Simulation summary

DFT (r2SCAN) gives Y5Ga2Sn (I4/mcm) a unit cell volume (32 atoms) of 855.0 Å³ and a volume per atom of 26.72 Å³.